Computed values

Sr5Ga2Sn5 (space group C2/m)
functional: DFT (r2SCAN)
permittivity at 633 nm (ε1): -0.21
permittivity at 633 nm (ε2): 18

Li2MnHfO4 (space group I-4m2)
functional: r2SCAN+U
sizes of spin moments (with spin-orbit coupling, Mn): 4.14 μB

HgCdTe2 (space group Pbam), (010) surface
functional: r2SCAN+rVV10
surface energy: 0.32 J/m2

Ba3In2(HPO3)6 (space group R-3)
functional: DFT (r2SCAN)
electron effective mass: 1.00 m_e

Ba8AgGa2 (space group C2/m)
functional: DFT (r2SCAN)
magnetic moment: 0.02 μB/atom

K2Ce(PO4)2 (space group P21/c)
functional: DFT (r2SCAN)
bulk over shear modulus: 1.57
longitudinal sound speed: 5.24 km/s
transverse sound speed: 3.07 km/s
mean sound speed: 3.41 km/s
Debye temperature: 424 K
minimum lattice thermal conductivity: 1.1 W/(m K)

FePdBr6 (space group C2/m)
functional: hybrid DFT (HSE06)
computed band gap: 1.05 eV

Ti2CrRu (space group P4/mmm)
functional: DFT (r2SCAN)
plasma frequency: 4.82 eV
rms Fermi velocity: 3.93 ×10⁵ m/s
resistivity times mean free path: 9.68 ×10⁻¹⁶ Ω m²
lowest plasma frequency: 4.34 eV
highest plasma frequency: 5.04 eV
resistivity times mean free path along best axis: 8.63 ×10⁻¹⁶ Ω m²

Ca2Ag4GaAl3 (space group P-4m2)
functional: DFT (r2SCAN)
volume: 20.6 Å³/atom

LiAlGe2Si5As2 (space group C2/m)
functional: hybrid DFT (HSE06)
computed least direct gap: 1.11 eV

Pd9PtZn2 (space group P4/mmm)
functional: DFT (r2SCAN)
states at the Fermi level per eV per atom of its element (Pd 4d): 1.30
states at the Fermi level per eV per atom of its element (Pt 5d): 1.66
states at the Fermi level per eV per atom of its element (Zn 3d): 0.010

Al8O7Cl8 (space group P-1)
functional: r2SCAN+rVV10
magnetic moment: 0.00 μB/atom

wurtzite InN (space group P63mc), +4.5% shear strain between [1-100] and [0001]
functional: PBEsol on HSE06 bands + spin-orbit coupling
remark: doubtful: the differences between the cells may be largely numerical noise or rounding
electron mobility at 300 K (mean over directions): 5670 cm²/(V s)
measured: InN (wurtzite, P63mc): electron mobility = 3200 cm²/(V s) (298 K, low doping)

double perovskite La2MgTiO6
functional: r2SCAN shifted to the HSE06 gap
onset of direct absorption at 1 per μm: 5.09 eV
computed onset above band gap: 0.15 eV
onset of direct absorption at 10 per μm: 5.26 eV
direct absorption at 589 nm: 0.00 per μm
efficiency of an ideal solar cell 0.5 μm thick by direct absorption: 0.0 %

In2PSb (space group C2/m)
functional: BEEF-vdW
computed band gap: 0.00 eV

CaNi2O4 (space group P2/c), at T = 600 K
functional: r2SCAN+U
frequency below which heat is carried in 100 nm grains (50%): 84 cm-1
frequency below which heat is carried in 100 nm grains (90%): 264 cm-1